DFT results

With r2SCAN+rVV10 with HSE06 band edges, we obtain for Mg_In in Ba3InSe4Br (I4/mcm) (at the allowed chemical potentials that minimize its formation energy) a formation energy at the VBM for charge state +1 of 0.16 eV, a formation energy at the VBM for charge state 0 of 0.73 eV and a formation energy at the VBM for charge state -1 of 1.40 eV.

With r2SCAN+rVV10 with HSE06 band edges, we obtain for F on S's site in HgCdSeS (R3m) (in the growth that favours it most) a formation energy at the VBM for charge state +1 of 0.50 eV, a formation energy at the VBM for charge state 0 of 1.18 eV and a formation energy at the VBM for charge state -1 of 2.04 eV.

With r2SCAN with HSE06 band edges, we obtain for O vacancy in BaSnGe3O9 (P-6c2) (site 6k at 0.4 0.27 0.25, in the growth that favours it most) (remark: further charges may be stable; The perfect crystal gains by a distortion that a defect or a carrier set off in another calculation, so it is probably unstable at 0 K, and these numbers are for the undistorted form) a formation energy at the VBM for charge state +1 of -0.91 eV and a formation energy at the VBM for charge state 0 of 0.61 eV.

With r2SCAN with HSE06 band edges, we obtain for Ho vacancy in HoCuS2 (Pnma) (in the growth that favours it most) a formation energy at the VBM for charge state -3 of 4.92 eV.

With r2SCAN+rVV10 with HSE06 band edges, we obtain for Te_i in Bi6TeO12 (R-3) (at the allowed chemical potentials that minimize its formation energy) (remark: further charges may be stable) a formation energy at the VBM for charge state +6 of -5.35 eV, a formation energy at the VBM for charge state +5 of -3.30 eV, a formation energy at the VBM for charge state +4 of -2.56 eV and a formation energy at the VBM for charge state +2 of 0.76 eV.

With r2SCAN+rVV10 with HSE06 band edges, we obtain for Ba_Cs in CsCdAsSe3 (P21/c) (at the allowed chemical potentials that minimize its formation energy) a formation energy at the VBM for charge state +1 of -0.11 eV, a formation energy at the VBM for charge state 0 of 1.63 eV and a formation energy at the VBM for charge state -1 of 2.96 eV.

With r2SCAN with HSE06 band edges, we obtain for K_i in K2HfH6 (P-62m) (chemical potential limit: equilibrium with host decomposition phases) a formation energy at the VBM for charge state +1 of -0.10 eV, a formation energy at the VBM for charge state 0 of 3.80 eV and a formation energy at the VBM for charge state -1 of 9.23 eV.

Calculations on Si_Ga in BiGaTeO6 (P312) (at the allowed chemical potentials that minimize its formation energy) with r2SCAN with HSE06 band edges yield a formation energy at the VBM for charge state +1 of -0.84 eV.

With r2SCAN with HSE06 band edges, we obtain for interstitial Li in hexagonal Li3P (P63/mmc) (in the growth that favours it most) a formation energy at the VBM for charge state +1 of -0.87 eV and a formation energy at the VBM for charge state 0 of 0.40 eV.

Calculations on H_i in Ag2GaBO4 (I-4) (chemical potential limit: equilibrium with host decomposition phases) with r2SCAN with HSE06 band edges yield a formation energy at the VBM for charge state +1 of -0.04 eV, a formation energy at the VBM for charge state 0 of 2.00 eV and a formation energy at the VBM for charge state -1 of 4.78 eV.

Calculations on V_Cl in Cd2AsCl2 (P21/c) (4e position (0.42, 0.2, 0.92), grown under conditions most conducive to this defect) with r2SCAN+rVV10 with HSE06 band edges yield a formation energy at the VBM for charge state +1 of 0.01 eV and a formation energy at the VBM for charge state -1 of 1.97 eV.

With r2SCAN+rVV10 with HSE06 band edges, we obtain for Ag vacancy in AgCuAl2Te4 (I-42m) (in the growth that favours it most) a formation energy at the VBM for charge state 0 of 0.41 eV and a formation energy at the VBM for charge state -1 of 0.48 eV.

Calculations on Au_Ge in zinc blende GeSi (at the allowed chemical potentials that minimize its formation energy) with r2SCAN with HSE06 band edges (remark: further charges may be stable) yield a formation energy at the VBM for charge state 0 of 1.39 eV, a formation energy at the VBM for charge state -1 of 1.91 eV, a formation energy at the VBM for charge state -2 of 2.94 eV and a formation energy at the VBM for charge state -3 of 4.47 eV.

Calculations on Mg_Sc in La2ScAlO6 (P21/c) (at the allowed chemical potentials that minimize its formation energy) with r2SCAN with HSE06 band edges yield a formation energy at the VBM for charge state -1 of 1.83 eV.

With r2SCAN with HSE06 band edges, we obtain for V_Si in Cu2ZnSiSe2S2 (C2) (at the allowed chemical potentials that minimize its formation energy) a formation energy at the VBM for charge state +1 of 3.51 eV and a formation energy at the VBM for charge state -4 of 9.08 eV.

Calculations on V_Br in RbSn2Br5 (I4/mcm) (Wyckoff position 16l (0.16, 0.66, 0.36), growth limit with the lowest defect formation energy) with r2SCAN+rVV10 with HSE06 band edges yield a formation energy at the VBM for charge state +1 of -1.24 eV, a formation energy at the VBM for charge state 0 of 1.16 eV and a formation energy at the VBM for charge state -1 of 3.87 eV.

Calculations on C on O's site in tetragonal YOF (P4/nmm) (in the growth that favours it most) with r2SCAN with HSE06 band edges yield a formation energy at the VBM for charge state +4 of -7.84 eV, a formation energy at the VBM for charge state +3 of -4.96 eV, a formation energy at the VBM for charge state +2 of -2.41 eV, a formation energy at the VBM for charge state -1 of 7.67 eV and a formation energy at the VBM for charge state -2 of 11.67 eV.

Calculations on C_P in Na4HgP2 (R-3m) (at the allowed chemical potentials that minimize its formation energy) with r2SCAN+rVV10 with HSE06 band edges yield a formation energy at the VBM for charge state +1 of 3.57 eV, a formation energy at the VBM for charge state 0 of 3.86 eV and a formation energy at the VBM for charge state -1 of 5.00 eV.

With r2SCAN with HSE06 band edges, we obtain for H_i in scandium(III) selenide (Sc2Se3) (C2/m) (at the allowed chemical potentials that minimize its formation energy) a formation energy at the VBM for charge state +1 of 0.69 eV and a formation energy at the VBM for charge state -1 of 3.06 eV.

Calculations on Ga on S's site in AgGaS2 (Pna21) (site 4a at 0.1 0.14 0.61, in the growth that favours it most) with r2SCAN with HSE06 band edges (remark: further charges may be stable) yield a formation energy at the VBM for charge state +3 of 0.47 eV, a formation energy at the VBM for charge state +1 of 1.48 eV, a formation energy at the VBM for charge state 0 of 2.79 eV, a formation energy at the VBM for charge state -1 of 4.73 eV and a formation energy at the VBM for charge state -2 of 7.51 eV.

With r2SCAN+rVV10 with HSE06 band edges, we obtain for I_Te in NaPrTe2 (Fd-3m) (at the allowed chemical potentials that minimize its formation energy) a formation energy at the VBM for charge state +1 of -1.04 eV and a formation energy at the VBM for charge state 0 of 0.56 eV.

Calculations on Cl_S in AsS2 (P21) (2a site (0.32, 0.51, 0.44), most favorable growth conditions for the defect) with r2SCAN+rVV10 with HSE06 band edges yield a formation energy at the VBM for charge state +1 of -0.04 eV, a formation energy at the VBM for charge state 0 of 1.31 eV and a formation energy at the VBM for charge state -1 of 2.18 eV.

Calculations on Ge_In in ZrAuIn (F-43m) (at the allowed chemical potentials that minimize its formation energy) with r2SCAN with HSE06 band edges yield a formation energy at the VBM for charge state +1 of 0.04 eV and a formation energy at the VBM for charge state 0 of 0.71 eV.

Calculations on Fe_Sn in AgCuCdSnSe4 (I-4) (at the allowed chemical potentials that minimize its formation energy) with r2SCAN+rVV10 with HSE06 band edges (remark: further charges may be stable) yield a formation energy at the VBM for charge state -1 of 1.00 eV and a formation energy at the VBM for charge state -2 of 2.40 eV.

With r2SCAN with HSE06 band edges, we obtain for Si on Ga's site in CuAu-ordered GaAlAs2 (P-4m2) (in the growth that favours it most) a formation energy at the VBM for charge state +1 of -0.53 eV, a formation energy at the VBM for charge state 0 of 1.30 eV and a formation energy at the VBM for charge state -1 of 3.27 eV.

Calculations on B_Si in Al4SiO8 (C2/m) (at the allowed chemical potentials that minimize its formation energy) with r2SCAN with HSE06 band edges yield a formation energy at the VBM for charge state +1 of 2.24 eV, a formation energy at the VBM for charge state 0 of 2.93 eV and a formation energy at the VBM for charge state -1 of 5.13 eV.

With r2SCAN with HSE06 band edges, we obtain for V_Zn in Bi2ZnZrO6 (R3) (at the allowed chemical potentials that minimize its formation energy) a formation energy at the VBM for charge state -2 of 5.09 eV.

With r2SCAN with HSE06 band edges, we obtain for Nb vacancy in Nb3Sb2Te5 (I-43m) (in the growth that favours it most) (remark: further charges may be stable) a formation energy at the VBM for charge state 0 of 2.87 eV, a formation energy at the VBM for charge state -1 of 3.37 eV and a formation energy at the VBM for charge state -2 of 4.23 eV.

Calculations on O_Br in Pb2(BO3)Br (P321) (at the allowed chemical potentials that minimize its formation energy) with r2SCAN with HSE06 band edges yield a formation energy at the VBM for charge state +1 of 1.27 eV, a formation energy at the VBM for charge state 0 of 2.21 eV and a formation energy at the VBM for charge state -1 of 3.52 eV.

Calculations on Zr_Y in Y3IrO6 (R-3) (at the allowed chemical potentials that minimize its formation energy) with r2SCAN with HSE06 band edges (remark: further charges may be stable) yield a formation energy at the VBM for charge state +1 of 0.18 eV.

With r2SCAN with HSE06 band edges, we obtain for V_B in KB21H18 (C2) (4c position, (x, y, z) = (0.24, 0.19, 0.37), μ_i fixed by equilibrium with the crystal's decomposition products) a formation energy at the VBM for charge state +1 of 0.63 eV, a formation energy at the VBM for charge state 0 of 1.64 eV and a formation energy at the VBM for charge state -1 of 4.45 eV.

Calculations on Mg on Al's site in Mg2Al4Si5O18 (Cccm) (site 8k at 0.25 0.25 0.25, in the growth that favours it most) with r2SCAN with HSE06 band edges (remark: further charges may be stable) yield a formation energy at the VBM for charge state 0 of 1.68 eV and a formation energy at the VBM for charge state -1 of 3.80 eV.